First-principles data

We ran vdW-DF-cx on Si3GeC6 [Cm] (remark: doubtful: it includes the strain energy of another functional's geometry) and found that its formation energy per atom is 0.66 eV per atom. We ran r2SCAN on Zr3PbC2 MAX phase and found that its formation energy per atom is -0.90 eV per atom. When Cd2PCl [R3m, rhombohedral] is calculated with r2SCAN, the formation energy per atom is -0.50 eV per atom. When Ti2Rh5Pt [Pbam] is calculated with r2SCAN, the formation energy per atom is -0.75 eV per atom. We ran MS-PBEl on CaPdPtGe2 [I-4m2, tetragonal] (remark: doubtful: it includes the strain energy of another functional's geometry) and found that its formation energy per atom is -0.78 eV per atom. When GeInSbTe4 [Cm] is calculated with r²SCAN+rVV10, the formation energy per atom is -0.19 eV per atom. When BaSr2Sn3O9 [C2, monoclinic] is calculated with r2SCAN, the formation energy per atom is -2.46 eV per atom. We ran r2SCAN on YIn3O3 [P3m1, trigonal] and found that its formation energy per atom is -2.01 eV per atom. We ran vdW-DF2 on HgCr2Se4 (mercury chromium selenide) [Fd-3m, cubic] and found that its formation energy per atom is -0.41 eV per atom. We ran rVV10 on NiAuIn [Imma, orthorhombic] (remark: doubtful: it includes the strain energy of another functional's geometry) and found that its formation energy per atom is -0.08 eV per atom. When Ca2HfO4 [I4/mmm, tetragonal] is calculated with r2SCAN, the formation energy per atom is -3.47 eV per atom. When Sn4GePb3 [Pmm2, orthorhombic] is calculated with PBEsol, the formation energy per atom is 0.17 eV per atom. We ran HSE06 on beta-Ti3Au [Pm-3n] (remark: doubtful: it includes the strain energy of another functional's geometry) and found that its formation energy per atom is -0.34 eV per atom. We ran vdW-DF-cx on Ni6AuZn5 [P2/m] (remark: doubtful: it includes the strain energy of another functional's geometry) and found that its formation energy per atom is -0.22 eV per atom. When Cr2Co3Zn [P4/mmm] is calculated with r2SCAN, the formation energy per atom is 0.14 eV per atom. We ran r2SCAN on MgTi5In2 [Amm2, orthorhombic] and found that its formation energy per atom is -0.16 eV per atom.